aluminum monoselenide (Pnnm) by r2SCAN, with polar phonons by Feynman's polaron → Fröhlich polaron mass for holes 1.081 m₀